Computed values

Crystal; Symmetry; Functional; Result
TiAl2PbO6; C2/c; r2SCAN; "unit cell volume 536.3 Å³; number of atoms in the cell 40"
SnYP2; P4/nmm; PBE; unit cell volume (Z = 2) 183.9 Å³
HfPtP2Cl2; P2/m; MACE-MPA-0 (machine-learned potential); "unit cell volume 121.7 Å³; number of atoms in the cell 6"
tetragonal MgF2; -; LDA; "unit cell volume 62.30 Å³; number of formula units Z 2"